DFT results

r²SCAN run on W3Fe7Si2 (space group P3m1) finished: compression modulus = 220 GPa
r²SCAN run on Ca4Sb2N (space group No. 139) finished: electronic density of states near the Fermi level (within about 0.2 eV) = 0.460 states/eV per atom
PET-MAD-S 1.6 (machine-learned potential) run on CsKAuAs (space group No. 40) finished: wavenumber of the lowest-lying optical phonon at the Brillouin zone centre (negative if imaginary) = 39.12 cm⁻¹
r²SCAN run on Hf2BeB (space group No. 38) finished: formation energy per atom = -0.46 eV/atom